DFT results

Compound, Theory, Remark, Result
cubic silver chloride (111) on a trigonal magnesium bromide (0001) substrate, r2SCAN+rVV10, -, work of separation 0.223 J/m²; shortest distance across 3.47 Å; interface dipole 0.448 eV
cubic vanadium nitride (100) on a cubic strontium oxide (100) substrate, r2SCAN+rVV10, this method failed a lab check: work of separation, work of separation 0.681 J/m²
orthorhombic yttrium monosilicide (111) on an antifluorite diiridium phosphide (110) substrate, r2SCAN+rVV10, -, work of separation 3.52 J/m²; shortest distance across 2.37 Å; contact potential -1.45 eV
monoclinic HgCdO2(11-1) on a rhombohedral LaCuO2(01-12) substrate, r2SCAN+rVV10, -, work of separation 0.852 J/m²; shortest distance across 2.31 Å; interface dipole 0.310 eV